Calculated properties

DFT-r2SCAN predicts that zirconium iron platinum antimonide (Zr2FePtSb2) (I-42d) (at 600 kelvin) has a percentage ratio of third-order to harmonic forces under classical thermal sampling of 17, a percentage contribution of four-phonon processes to the scattering of heat-carrying phonons of 6 and a coherence contribution to lattice thermal conductivity in percent of 6. DFT-r2SCAN gives copper chromium hafnium selenide (Cu2Cr3HfSe8) (R-3m) (at 300 kelvin) a percentage ratio of third-order to harmonic forces under classical thermal sampling of 20, a percentage contribution of four-phonon processes to the scattering of heat-carrying phonons of 9 and a coherence contribution to lattice thermal conductivity in percent of 3. DFT-r2SCAN predicts that Be1 Ge1 P2 (I-42d) (at 600 kelvin) has a percentage ratio of third-order to harmonic forces under classical thermal sampling of 20, a percentage contribution of four-phonon processes to the scattering of heat-carrying phonons of 13 and a coherence contribution to lattice thermal conductivity in percent of 1. DFT-r2SCAN gives anti-bixbyite Mg3N2 (at 600 kelvin) a percentage ratio of third-order to harmonic forces under classical thermal sampling of 20, a percentage contribution of four-phonon processes to the scattering of heat-carrying phonons of 4 and a coherence contribution to lattice thermal conductivity in percent of 19.